r²SCAN run on Rh₂BaLiAs₂ (P-3m1) finished: Rh–As nearest-neighbor distance = 2.42 Å, Li–Rh nearest-neighbor distance = 2.61 Å, Ba–As nearest-neighbor distance = 3.33 Å
r2SCAN+rVV10 run on Rb₂O₂Br (C2/m) finished: nearest-neighbour O–O distance = 1.33 Å, Rb–O nearest-neighbor distance = 2.88 Å, Rb–Br nearest-neighbor distance = 3.39 Å
r²SCAN run on Mg₂TlNaCl₈ (P2/m) finished: Mg–Cl nearest-neighbor distance = 2.47 Å, Tl–Cl nearest-neighbor distance = 2.57 Å, Na–Cl nearest-neighbor distance = 2.67 Å
r²SCAN run on Cs5BiMo4O16 (C2/c) finished: Mo–O nearest-neighbor distance = 1.74 Å, Bi–O nearest-neighbor distance = 2.20 Å, Cs–O nearest-neighbor distance = 2.88 Å
r²SCAN run on Fe₄SrGe₆ (I-42m) finished: Fe–Ge nearest-neighbor distance = 2.34 Å, Sr–Ge nearest-neighbor distance = 3.15 Å
r²SCAN run on BaCuS₂O₈ (P-1) finished: S–O nearest-neighbor distance = 1.46 Å, Cu–O nearest-neighbor distance = 1.98 Å, Ba–O nearest-neighbor distance = 2.85 Å
r2SCAN+rVV10 run on Bi₃SeI₇ (P3m1) finished: Bi–Se nearest-neighbor distance = 2.84 Å, Bi–I nearest-neighbor distance = 3.09 Å
r²SCAN run on Zr2Pd4GaAl (P-3m1) finished: Pd–Al nearest-neighbor distance = 2.58 Å, Pd–Ga nearest-neighbor distance = 2.59 Å, Zr–Pd nearest-neighbor distance = 2.84 Å
r²SCAN run on CuSeO₃ (Pbca) finished: Se–O nearest-neighbor distance = 1.69 Å, Cu–O nearest-neighbor distance = 1.95 Å
r²SCAN run on MgCu₂Si₄O₁₂ (P-1) finished: Si–O nearest-neighbor distance = 1.61 Å, Cu–O nearest-neighbor distance = 1.79 Å, Mg–O nearest-neighbor distance = 2.00 Å
r²SCAN run on Bi₆MgO₂₀As₄ (P-1) finished: As–O nearest-neighbor distance = 1.68 Å, Bi–O nearest-neighbor distance = 2.07 Å, Mg–O nearest-neighbor distance = 2.11 Å
r²SCAN run on GaZn₂RuSr (P4/mmm) finished: Ru–Ga nearest-neighbor distance = 2.36 Å, Ru–Zn nearest-neighbor distance = 2.41 Å, Sr–Zn nearest-neighbor distance = 3.37 Å
r²SCAN run on Al₅Fe₆Nb (Immm) finished: Fe–Al nearest-neighbor distance = 2.51 Å, Nb–Fe nearest-neighbor distance = 2.61 Å
r2SCAN+rVV10 run on Tl₄OIBr (P2₁/m) finished: Tl–O nearest-neighbor distance = 2.29 Å, Tl–Br nearest-neighbor distance = 3.24 Å, Tl–I nearest-neighbor distance = 3.47 Å
r2SCAN+rVV10 run on InTl₂NaCl₆ (I4/m) finished: In–Cl nearest-neighbor distance = 2.50 Å, Na–Cl nearest-neighbor distance = 2.67 Å, Tl–Cl nearest-neighbor distance = 3.26 Å
r²SCAN run on SnGaLa₂ (Amm2) finished: Ga–Sn nearest-neighbor distance = 2.80 Å, La–Ga nearest-neighbor distance = 3.29 Å
r2SCAN+U+rVV10 run on Co₂CeCsCl₈ (R-3) finished: Co–Cl nearest-neighbor distance = 2.20 Å, Ce–Cl nearest-neighbor distance = 2.77 Å, Cs–Cl nearest-neighbor distance = 3.68 Å
r2SCAN+rVV10 run on ZrYSb (P4/nmm) finished: nearest-neighbour Zr–Zr distance = 3.03 Å, Zr–Sb nearest-neighbor distance = 3.04 Å, Y–Sb nearest-neighbor distance = 3.13 Å
r2SCAN+rVV10 run on Ca8AuSb5 (I-4) finished: Ca–Sb nearest-neighbor distance = 3.11 Å, Ca–Au nearest-neighbor distance = 3.19 Å
r²SCAN run on AgGe2AsS6 (C2/c) finished: Ge–S nearest-neighbor distance = 2.22 Å, As–S nearest-neighbor distance = 2.31 Å, Ag–S nearest-neighbor distance = 2.44 Å
r2SCAN+rVV10 run on AlSc₃Te₆ (Cmc2₁) finished: Al–Te nearest-neighbor distance = 2.60 Å, Sc–Te nearest-neighbor distance = 2.91 Å
r²SCAN run on AuPt₃Y₂Si₄ (P-4m2) finished: Pt–Si nearest-neighbor distance = 2.37 Å, Au–Si nearest-neighbor distance = 2.51 Å, Y–Si nearest-neighbor distance = 3.18 Å
r2SCAN+U run on Sr5Ca3Mn5Ti3O24 (P1) finished: Mn–O nearest-neighbor distance = 1.87 Å, Ti–O nearest-neighbor distance = 1.91 Å, Ca–O nearest-neighbor distance = 2.41 Å, Sr–O nearest-neighbor distance = 2.48 Å
r²SCAN run on CuPtZrMg (F-43m) finished: Mg–Cu nearest-neighbor distance = 2.79 Å, Mg–Pt nearest-neighbor distance = 2.79 Å, Zr–Pt nearest-neighbor distance = 2.79 Å